First-principles data

Formula, Space group, Theory, Result
ThPd, Pnma, PET-MAD-S 1.6 (machine-learned potential), volume of the conventional unit cell 193.2 Å³; number of formula units Z 4
hilgardite-type Ca₂B₅O₉Br, -, r²SCAN, unit-cell volume (68 atoms) 806.5 Å³; volume per atom 11.86 Å³